Simulation summary

CaMo3(BO3)4 (space group C2) was studied in r2SCAN+U, where its phonon contribution to the entropy (T = 50 K) equals 14 J/(mol K), its phonon contribution to the entropy (T = 100 K) equals 66 J/(mol K), its phonon contribution to the entropy (T = 200 K) equals 192 J/(mol K), its phonon contribution to the entropy (T = 298 K) equals 302 J/(mol K), its phonon contribution to the entropy (T = 600 K) equals 564 J/(mol K) and its phonon contribution to the entropy (T = 1000 K) equals 792 J/(mol K).

Sr2GaGeN (space group P2_1/m) was studied in r2SCAN meta-GGA, where its phonon contribution to the entropy (T = 50 K) equals 18.5 J/(mol K), its phonon contribution to the entropy (T = 100 K) equals 59.0 J/(mol K), its phonon contribution to the entropy (T = 200 K) equals 123.5 J/(mol K), its phonon contribution to the entropy (T = 298 K) equals 167.5 J/(mol K), its phonon contribution to the entropy (T = 600 K) equals 250.5 J/(mol K) and its phonon contribution to the entropy (T = 1000 K) equals 313.5 J/(mol K).

ordered Sr0.5Ca0.5AgAs (space group P-3m1) was studied in r2SCAN meta-GGA, where its phonon contribution to the entropy (T = 50 K) equals 20.1 J/(mol K), its phonon contribution to the entropy (T = 100 K) equals 52.5 J/(mol K), its phonon contribution to the entropy (T = 200 K) equals 97.2 J/(mol K), its phonon contribution to the entropy (T = 298 K) equals 125.7 J/(mol K), its phonon contribution to the entropy (T = 600 K) equals 177.3 J/(mol K) and its phonon contribution to the entropy (T = 1000 K) equals 215.1 J/(mol K).

Within r2SCAN meta-GGA, TmN (space group Fm-3m) is found to have a phonon contribution to the entropy (T = 50 K) of 3.4 J/(mol K), a phonon contribution to the entropy (T = 100 K) of 13.4 J/(mol K), a phonon contribution to the entropy (T = 200 K) of 32.4 J/(mol K), a phonon contribution to the entropy (T = 298 K) of 47.8 J/(mol K), a phonon contribution to the entropy (T = 600 K) of 79.2 J/(mol K) and a phonon contribution to the entropy (T = 1000 K) of 103.8 J/(mol K).

Ba(ClO4)2·3H2O (space group P63/m) was studied in r2SCAN meta-GGA, where its phonon contribution to the entropy (T = 50 K) equals 54 J/(mol K), its phonon contribution to the entropy (T = 100 K) equals 138 J/(mol K), its phonon contribution to the entropy (T = 200 K) equals 276 J/(mol K), its phonon contribution to the entropy (T = 298 K) equals 384 J/(mol K), its phonon contribution to the entropy (T = 600 K) equals 626 J/(mol K) and its phonon contribution to the entropy (T = 1000 K) equals 834 J/(mol K). Experimentally, it has a standard entropy of 393.3 J/(mol K) for Ba(ClO4)2(H2O)3.

Within r2SCAN meta-GGA, PdGe2 (space group Fm-3m) is found to have a phonon contribution to the entropy (T = 50 K) of 18.9 J/(mol K), a phonon contribution to the entropy (T = 100 K) of 48.9 J/(mol K), a phonon contribution to the entropy (T = 200 K) of 92.7 J/(mol K), a phonon contribution to the entropy (T = 298 K) of 121.2 J/(mol K), a phonon contribution to the entropy (T = 600 K) of 172.5 J/(mol K) and a phonon contribution to the entropy (T = 1000 K) of 210.3 J/(mol K).

Within r2SCAN+U, Sr2FeTaO6 (space group P2_1/c) is found to have a phonon contribution to the entropy (T = 50 K) of 16 J/(mol K), a phonon contribution to the entropy (T = 100 K) of 62 J/(mol K), a phonon contribution to the entropy (T = 200 K) of 154 J/(mol K), a phonon contribution to the entropy (T = 298 K) of 228 J/(mol K), a phonon contribution to the entropy (T = 600 K) of 382 J/(mol K) and a phonon contribution to the entropy (T = 1000 K) of 505 J/(mol K).

scheelite-type NaTcO4 was studied in r2SCAN meta-GGA, where its phonon contribution to the entropy (T = 50 K) equals 15.6 J/(mol K), its phonon contribution to the entropy (T = 100 K) equals 47.4 J/(mol K), its phonon contribution to the entropy (T = 200 K) equals 103.2 J/(mol K), its phonon contribution to the entropy (T = 298 K) equals 145.2 J/(mol K), its phonon contribution to the entropy (T = 600 K) equals 232.8 J/(mol K) and its phonon contribution to the entropy (T = 1000 K) equals 304.8 J/(mol K).